{"formula": "Rb₂UZrO₆ (rubidium uranium zirconium oxide)", "sg": "Fm3̄m, cubic", "xc": "DFT-LDA", "unit cell volume [Å³]": 580.4, "number of formula units Z": 4}
{"formula": "K2Mg2AsBi", "sg": "P4mm", "xc": "GGA-PBEsol", "volume of the conventional unit cell (Z = 1) [Å³]": 177.9}
{"formula": "palladium", "sg": "R3̄m, rhombohedral", "xc": "GFN1-xTB (tight binding)", "cell volume V (hexagonal axes, 9 atoms) [Å³]": 142.7, "volume per atom [Å³]": 15.86}
{"formula": "GeSc₂Te₄", "sg": "I4̄m2, tetragonal", "xc": "GGA-PBEsol", "volume of the unit cell (Z = 2) [Å³]": 391.4}
{"formula": "CsK2RhO2", "sg": "I4/mmm", "xc": "HSE06 hybrid DFT", "conventional cell volume [Å³]": 288.7, "number of formula units Z": 2}
{"formula": "Rb₂LiLuF₆ (rubidium lithium lutetium fluoride)", "sg": "Fm3̄m, cubic", "xc": "r²SCAN0", "unit-cell volume (40 atoms) [Å³]": 600.0, "volume per atom [Å³]": 15.00}
{"formula": "lithium aluminum diselenide", "sg": "P3̄m1, trigonal", "xc": "GGA-PBEsol", "volume of the unit cell [Å³]": 73.38, "number of atoms in the cell": 4}
{"formula": "half-Heusler CuMgSb", "xc": "MACE-MPA-0 (machine-learned potential)", "volume of the unit cell [Å³]": 246.3, "number of atoms in the cell": 12}
{"formula": "In2Al5P4As3", "sg": "R3m", "xc": "MACE-MPA-0 (machine-learned potential)", "cell volume V (hexagonal axes, 42 atoms) [Å³]": 977.0}
{"formula": "Zn₄SnTe₅ (zinc tin telluride)", "sg": "I4/mmm, tetragonal", "xc": "r2SCAN meta-GGA", "volume of the conventional unit cell (Z = 2) [Å³]": 505.8}
{"formula": "Sr2IrNi2", "sg": "Immm", "xc": "AM05", "volume of the unit cell [Å³]": 202.7, "number of atoms in the cell": 10, "volume per atom [Å³]": 20.27}
{"formula": "MgCd₂TeS₂", "sg": "Cc, monoclinic", "xc": "r2SCAN meta-GGA", "unit cell volume (Z = 4) [Å³]": 657.6}